First-principles data

We ran MACE-MPA-0 (machine-learned potential) on the Ba-Pt-Al compound Ba2PtAl (R3m) and found that its energy of formation is -0.61 eV/atom.
When SrB4S7 (Pmn21) is calculated with r2SCAN meta-GGA, the switching barrier upper bound is 156 meV/atom, the polar well depth upper bound is 96.9 meV/atom, the ideal switching field upper bound is 61.3 MV/cm and the non-polar reference's energy above the crystal is 96.9 meV/atom.
We ran BEEF-vdW on Sc2TeS (R3m) and found that its volume is 21.4 Å³/atom.
When In5N4P (R3m) (-1.5% uniaxial strain along [0001]) is calculated with DFT (PBEsol), the density of states within about 0.2 eV of the Fermi level is 0.065 states/eV per atom, the energy relative to the unstrained cell is 2.160 meV/atom and the uniaxial stress, positive in tension is -2.606 GPa.
We ran r2SCAN+rVV10 shifted to the HSE06 gap on AcHBrCl (R3m) and found that its refractive index at 589 nm (across c) is 1.99 and its refractive index at 589 nm (along c) is 1.89.
We ran r2SCAN with HSE06 band edges on the In2AsP(001)/Al interface (remark: this method failed a lab check: a barrier's change between two contacts on one III–V crystal; this method failed a lab check: a barrier's change between two nitrides or other such compounds on Si or Ge) and found that its electron barrier is -0.103 eV and its hole barrier is 0.854 eV.
We ran r2SCAN meta-GGA on CaPd(BO3)2 (R-3) and found that its bulk over shear modulus is 2.18, its longitudinal sound speed is 7.18 km/s, its transverse sound speed is 3.83 km/s, its mean sound speed is 4.28 km/s, its Debye temperature is 581 K and its minimum lattice thermal conductivity is 1.7 W/(m K).
We ran r2SCAN meta-GGA on SrLa5N6 (C2/m) and found that its absorption of a small sphere in water (400 to 700 nm) is 11 μm²/μm³ and its absorption of a small sphere in water (700 to 1350 nm) is 7.3 μm²/μm³.
When Rb2FeGeF6 (Immm) is calculated with r2SCAN+U, the electrons per atom (filled shells, Rb 4p) is 6.0, the band centre from the valence band top (filled shells, Rb 4p) is -10.52 eV, the electrons per atom (filled shells, Fe 3d) is 6.1, the band centre from the valence band top (filled shells, Fe 3d) is -3.31 eV, the electrons per atom (filled shells, Ge 4s) is 1.8 and the band centre from the valence band top (filled shells, Ge 4s) is -5.54 eV.
When Ba4WO7 (P21/c) is calculated with HSE06 hybrid DFT, the calculated band gap is 3.92 eV.
We ran r2SCAN meta-GGA on Pd5ZnAs (P4/mmm) and found that its absorption of a small sphere in water (400 to 700 nm) is 16 μm²/μm³ and its absorption of a small sphere in water (700 to 1350 nm) is 4.0 μm²/μm³.
When MnF3 (manganese fluoride) (P-1) is calculated with r2SCAN+U, the energy above hull is 0.0 meV/atom and the density is 3.58 g/cm³. When it is measured, the density is 3.66 g/cm³ (triclinic, distorted rhombohedral, powder, X-ray diffraction).